Calculated properties

With DFT-r2SCAN, we obtain for TaGaAl [Cmcm, orthorhombic] a computed bandgap of 0.00 eV.
Calculations on Ga5AlN6 [Cmmm, orthorhombic] with DD-RSH-CAM yield a computed bandgap of 2.58 eV.
Calculations on RbY2AgS4 [P-6m2] with DD-r²SCANH yield a computed bandgap of 3.78 eV.
Calculations on Cd2OS [I-42d, tetragonal] with DFT-HSE06 yield a computed bandgap of 1.34 eV.